Simulation summary

B35 CoSn; DFT-r2SCAN; compression modulus 111 GPa
AuRbS2 (P4/mbm, No. 127); PET-MAD-S 1.6+D3(BJ) (machine-learned potential); compression modulus 31 GPa
Zr6Sn2O (P4/mnc); DFT-r2SCAN; compression modulus 123 GPa
LiC5H3O4N2·H2O (P1, No. 1); r2SCAN+rVV10; compression modulus 29 GPa
As3BeGa4Na2Ni (R3m, No. 160); DFT-PBEsol; compression modulus 52 GPa
Ti2SnGeO8 (Cmmm); DFT-r2SCAN; compression modulus 228 GPa
Al5Pd4Y2 (Fmmm, No. 69); DFT-r2SCAN; compression modulus 114 GPa
ZrTiNb2N4 (Pmm2); MACE-MPA-0 (machine-learned potential); compression modulus 287 GPa
PbSe4Tl2Zr (C2/c, No. 15); DFT-r2SCAN; compression modulus 40 GPa
BeCNb3 (Cmcm, No. 63); DFT-r2SCAN; compression modulus 208 GPa
Hf3KS12Sb2Ta (P2, No. 3); DFT-r2SCAN; compression modulus 20 GPa
CdMg30O32Zn (P4/mmm, No. 123); DFT-r2SCAN; compression modulus 167 GPa
Al4ZrSiO10 (Amm2); rigid-ion Morse (force field); compression modulus 210 GPa
AsCd3Cl3 (Pnma, No. 62); r2SCAN+rVV10; compression modulus 36 GPa
H6I2MgN2 (C2/m, No. 12); r2SCAN+rVV10; compression modulus 16 GPa
CuSi3Y3 (C2/m, No. 12); DFT-r2SCAN; compression modulus 96 GPa
Ti2AsSe6 (C2/m); r2SCAN+rVV10; compression modulus 35 GPa
cubic antiperovskite NSbSr3; DFT-r2SCAN; compression modulus 50 GPa
BaGa2Pd2Y (P-3m1, No. 164); DFT-r2SCAN; compression modulus 65 GPa
Er6IrI10 (P-1); r2SCAN+rVV10; compression modulus 23 GPa
tetragonal scheelite BVO (I4_1/a, No. 88); r2SCAN+U; compression modulus 139 GPa [experimental value: BiVO4 (C2/c): bulk modulus = 150 GPa]
GaGe3La2Ni4 (P-4m2, No. 115); DFT-r2SCAN; compression modulus 119 GPa
AlBaGaPd (R3m, No. 160); DFT-HSE06; compression modulus 54 GPa
Hg2Zn2SeTe3 (P-4m2); Stillinger-Weber (force field); compression modulus 50 GPa